Computed values

Task: estimate the r²SCAN result for NaV2SbO8 (C2/m).
Answer: m*h,b 1.4 m₀ and hole effective mass at 19° from [101] 1.7 m₀

Task: estimate the r2SCAN+rVV10 result for CsK2HgBr5 (Immm).
Answer: mh* along a 0.44 m₀ and m*h,b 1.9 m₀

Task: estimate the r²SCAN result for K2SrPbF8 (P2/m).
Answer: c-axis hole effective mass 2.1 m₀ and effective mass of holes normal to the (100) plane 18 m₀

Task: estimate the r²SCAN result for LiSn(CO3)(PO4) (P21/m).
Answer: hole effective mass at 9° from [10−1] 8.6 m₀ and hole effective mass at 20° from [101] 12 m₀

Q: What does r²SCAN give for K3PbRh3O8 (R-3m)?
A: The hole eff. mass (ab plane) is 3.1 m₀.

Q: What does r²SCAN give for LiMnPuO6 (P-31c)?
A: The hole eff. mass (ab plane) is 8.4 m₀ and the c-axis hole effective mass is 5.9 m₀.

Task: estimate the r2SCAN+rVV10 result for K3Dy2YTe6 (C2/m).
Answer: m*h,b 0.37 m₀, mh* along a 0.38 m₀ and mh* (⊥ ab plane) 2.2 m₀

Q: What does r2SCAN+rVV10 give for CsAu2AsSe4 (I222)?
A: The m*h,b is 0.48 m₀, the c-axis hole effective mass is 0.62 m₀ and the mh* along a is 2.2 m₀.

Q: What does r2SCAN+rVV10 give for Rb2MnCrS4 (Fddd)?
A: The mh* along a is 1.6 m₀, the c-axis hole effective mass is 5.0 m₀ and the m*h,b is 6.7 m₀.

Q: What does r²SCAN give for Na2BeB2O5 (C2/c)?
A: The effective hole mass along a direction tilted 4° from the normal to the b–c plane is 4.6 m₀, the m*h,b is 11 m₀ and the hole effective mass mh* at 4° from [001] is 20 m₀.

Task: estimate the r2SCAN+U result for KLiVF6 (C2).
Answer: mh* along a 15 m₀

Task: estimate the r2SCAN+U result for BiFeO3 (C2/m).
Answer: m*h,b 1.3 m₀, effective hole mass along a direction tilted 16° from the normal to the b–c plane 1.3 m₀ and hole effective mass mh* at 16° from [001] 6.5 m₀